Calculated properties

Calculations on In3GaTe4 [I-42m] with GGA-PBEsol yield a unit cell volume of 473.0 Å³, a number of atoms in the cell of 16 and a volume per atom of 29.56 Å³.

With r2SCAN+rVV10, we obtain for ThHf4N6 [Cmcm] a cell volume V (44 atoms) of 553.5 Å³.

With r²SCAN, we obtain for rhombohedral RuCoSi4 [R-3m] a volume of the conventional unit cell (hexagonal axes, 18 atoms) of 245.9 Å³.

Calculations on rhombohedral Sr2NH [R3m] with LDA yield a cell volume (hexagonal axes) of 223.1 Å³ and a number of atoms in the cell of 12.